{"formula": "rhombohedral Br2 Ir1 Th2", "sg": "R3̄m, rhombohedral", "xc": "r²SCAN+rVV10", "unscreened plasma energy of free electrons [eV]": 2.43, "least unscreened plasma energy over polarisations [eV]": 0.44, "lowest plasmon [eV]": 4.29, "width of clear window above plasmon [eV]": 0.00, "sunlight absorbed by an opaque piece [%]": 66, "daylight through a 10 nm film [%]": 63}
{"formula": "rock-salt lead monoselenide", "sg": "Fm3̄m, cubic", "case": "H in an interstitial position (Hᵢ), in the growth that favours it most", "xc": "r²SCAN+rVV10 with HSE06 band edges", "remark": "further charges may be stable", "formation energy with Fermi level at valence band top (charge +1) [eV]": 1.35, "formation energy with Fermi level at valence band top (charge -1) [eV]": 2.60}
{"formula": "sudburyite (palladium monoantimonide)", "case": "(101̄0) facet", "xc": "r2SCAN", "work function [eV]": 4.7}
{"formula": "Pnma BaBr2(001) on Pmc21 ScAlN2(010) [wurtzite (10-10)], fit 2", "xc": "r²SCAN+rVV10 with HSE06 band edges", "valence offset (film less substrate) [eV]": -2.18, "conduction offset (film less substrate) [eV]": -1.20}
{"formula": "trigonal As1 Bi1 Hg1", "sg": "P3m1, trigonal", "xc": "r²SCAN+rVV10", "elastic constant (C11) [GPa]": 65.8, "elastic constant (C12) [GPa]": 12.8, "elastic constant (C13) [GPa]": 22.5, "elastic constant (C33) [GPa]": 31.5, "elastic constant (C44) [GPa]": 14.1, "elastic constant (C14) [GPa]": -12.4}
{"formula": "BaSbTe3", "sg": "P212121", "xc": "HSE06", "theoretical band gap [eV]": 0.7}
{"formula": "rhombohedral Ag2 Ga7 La3", "sg": "R3̄m, rhombohedral", "xc": "r2SCAN", "interband ε2 (0.5 eV)": 51, "interband ε2 (0.75 eV)": 39, "interband ε2 (1 eV)": 46, "interband ε2 (1.25 eV)": 47, "interband ε2 (1.5 eV)": 39, "interband ε2 (2 eV)": 29}
{"formula": "orthorhombic B1 Fe1 Ni2", "sg": "Pnma, orthorhombic", "xc": "r2SCAN", "magnetic moment [μB per atom]": 0.8}
{"formula": "BaCa6Mg6", "sg": "Immm", "xc": "r2SCAN", "plasma frequency [eV]": 3.44, "rms Fermi velocity [×10⁵ m/s]": 4.08, "resistivity times mean free path [×10⁻¹⁶ Ω m²]": 18.6, "lowest plasma frequency [eV]": 3.22, "highest plasma frequency [eV]": 3.78, "resistivity times mean free path along best axis [×10⁻¹⁶ Ω m²]": 15.4}
{"formula": "triclinic La[B(OH)₄](SO₄)·H₂O", "sg": "P1̄, triclinic", "xc": "r²SCAN+rVV10", "exfoliation energy [meV/Å²]": 41.5, "exfoliation energy [meV/atom]": 49, "exfoliation energy without relaxing the layer [meV/Å²]": 69.3, "layer ionisation energy [eV]": 6.92, "layer electron affinity [eV]": 1.28}
{"formula": "rhombohedral Mg1 Ni1 O3", "sg": "R3̄, rhombohedral", "xc": "HSE06", "theoretical least direct gap [eV]": 3.15, "theoretical band gap with spin-orbit coupling [eV]": 3.12}
{"formula": "tetragonal Ca5 Ge1 In4", "sg": "P4/mmm, tetragonal", "xc": "r2SCAN", "width of hyperbolic range [eV]": 0.00, "mean interband ε2 from 800 to 2500 nm": 21}